CsCuBr$_3$ (cesium tribromocuprate(II)) [#20], (110) slab, top layer Cs, then Br, from the bulk band edges by r²SCAN+rVV10 => surface electron affinity 4.65 eV
Ag2SiS3 [P21/c], (100) surface, ending in Ag over S, from the bulk band edges by HSE06 => surface electron affinity 3.63 eV
CaCN$_2$ (calcium carbodiimide) [#166], (10$\bar{1}$4) slab, top layer N, then CaC, from the bulk band edges by HSE06 => surface electron affinity 1.40 eV
GeP, sheet, two layers, parallel, P over P by r²SCAN+D3(BJ) => electron affinity 4.54 eV
Nb2RuPtSn2 [I-42d], (110) surface, ending in Nb2RuPtSn2 over Nb2RuPtSn2, from the bulk band edges by HSE06 => surface electron affinity 3.60 eV
BaP$_8$(010) surface [#2], top layer P, then BaP$_2$, from the bulk band edges by HSE06 => surface electron affinity 3.31 eV
ZrGeO$_4$ (zirconium orthogermanate) [#141], (100) slab, top layer O, then ZrGeO$_2$, from the bulk band edges by r2SCAN => surface electron affinity 3.01 eV
YCo(CN)$_6$ (yttrium hexacyanocobaltate(III)) [#194], (10$\bar{1}$0) slab, top layer 2 N, then Y, from the bulk band edges by HSE06 => surface electron affinity 2.81 eV
Ge$_4$SSe$_3$, 2D sheet by HSEsol => electron affinity 3.27 eV
Cu2NiSiO5 [C2/m], (001) surface, ending in O over 2 Cu, from the bulk band edges by r²SCAN+U => surface electron affinity 4.53 eV
SnScO$_2$(11$\bar{2}$0) surface [#166], film thickness 6.4 Å by MS1 => surface electron affinity 3.51 eV
Cu$_2$SiSe$_3$(13$\bar{3}$) surface [#9], top layer Cu$_2$SiSe$_3$, then Cu$_2$SiSe$_3$, from the bulk band edges by HSE06 => surface electron affinity 4.45 eV